First-principles data

Crystal & Symmetry & System & experiment & Method & Remark & Magnetic moment per atom [μB/atom] \\
\hline
SiPSe & Pnna & - & - & HSE06+D3 & - & 0.00 \\
VNi₂Zn & Fm3̄m & - & - & r2SCAN meta-GGA & - & 0.30 \\
Ag₅TlIn₇ & Imm2 & - & - & r2SCAN meta-GGA & - & 0.00 \\
MnCu₄Au₅ & P4/mmm & - & - & r2SCAN meta-GGA & - & 0.44 \\
CsCdVBr6 & C2 & - & - & r²SCAN+U+rVV10 & - & 0.00 \\
Co₂Sn₃ & C2/c & - & - & r2SCAN meta-GGA & - & 0.00 \\
Rb3La2PuO6 & C2/m & - & - & r²SCAN+U & - & 0.00 \\
CaAl₂TaS₆ & P1 & - & - & r2SCAN meta-GGA & the magnetic order is undecided & 0.02 \\
Sr₇Ga₁₆PoTe₁₆Se₁₆ & P2 & - & - & HSEsol & - & 0.00 \\
MnPd9Bi2 & P4/mmm & - & - & r2SCAN meta-GGA & - & 0.00 \\
Zn₂Cr₃O₈ & C2/m & - & - & r2SCAN meta-GGA & - & 0.46 \\
Cr₂RhIr & Cmmm & - & - & r2SCAN meta-GGA & - & 0.00 \\
Cs₃LiPu₂Br₉ & P3̄m1 & - & - & r²SCAN+rVV10 & - & 0.73 \\
C20H26Cl6N6O4Pu & P-1 & - & - & r²SCAN+rVV10 & - & 0.00 \\
CrTiS₄ & P2/m & - & - & r²SCAN+rVV10 & - & 0.37 \\
VCu₃ & I4/mmm & lattice parameters set to VNi₃ values & - & PBEsol+SOC & - & 0.27 \\
CoFe₂Zn & P4mm & - & - & HSE06 hybrid DFT & - & 1.91 \\
W₃MnSi₈ & P4/mmm & - & - & r2SCAN meta-GGA & the magnetic order is undecided & 0.08 \\
YFe₂ & I4₁/amd & - & YFe2 (Fd-3m): saturation moment per atom = 0.967 μB (0 K) & r2SCAN meta-GGA & - & 1.25 \\
Rb₂KNi₂F₇ & I4/mmm & - & - & r²SCAN+U & - & 0.00 \\
Zn₉Mn₃(PO₄)₈ & P1̄ & - & - & r²SCAN+U & - & 0.10 \\
Y4NiGa & P21/m & - & - & r2SCAN meta-GGA & - & 0.00 \\
Ga₄Al₂O₉ & P3̄c1 & - & - & r2SCAN meta-GGA & - & 0.00 \\
BiTi₈O₇ & Cmmm & - & - & r2SCAN meta-GGA & - & 0.06 \\
Mn₆TiO₈ & Fm3̄m & - & - & r2SCAN meta-GGA & - & 0.00 \\
YNi₂O₆ & P3̄1m & - & - & DFT (PBEsol) & - & 0.06 \\
Ba₃Sr₂Au₂ & C2/m & - & - & r2SCAN meta-GGA & - & 0.05 \\
B2 MnNi & Pm3̄m & - & - & r2SCAN meta-GGA & - & 2.40 \\
MnPO₄ (manganese(III) phosphate) & P1̄ & - & - & r²SCAN+U & - & 0.00 \\
BaMnP₂O₇ & P1̄ & - & - & r²SCAN+U & - & 0.00 \\
Rb2CdNiCl6 & R-3m & - & - & r²SCAN+U+rVV10 & - & 0.00 \\
Ni4IrPt4 & I4/mmm & - & - & r2SCAN meta-GGA & - & 0.69 \\